{"formula": "Y2ScIn3Se6", "sg": "C2/m", "xc": "r2SCAN+rVV10", "electron effective mass [m_e]": 0.94}
{"formula": "C₇H₉N", "sg": "#15", "xc": "r2SCAN+rVV10", "electron effective mass [m_e]": 1.70}
{"formula": "magnesium cadmium zinc sulfide MgCdZnS₃", "sg": "#186", "xc": "EV93", "electron effective mass [m_e]": 0.23}
{"formula": "cadmium hafnium nitride CdHfN₂", "sg": "#141", "xc": "TM", "electron effective mass [m_e]": 0.21}
{"formula": "Zn4Be3Si3O12S", "sg": "P-43n", "xc": "r²SCAN", "electron effective mass [m_e]": 0.45}
{"formula": "BaCaZnBi₂ intermetallic", "sg": "#36", "xc": "r2SCAN+rVV10", "electron effective mass [m_e]": 0.27}
{"formula": "K₂CrCl₃F", "sg": "#71", "xc": "r2SCAN+U", "electron effective mass [m_e]": 2.80}
{"formula": "BaZrSi₂O₇", "sg": "#5", "xc": "r²SCAN", "electron effective mass [m_e]": 3.20}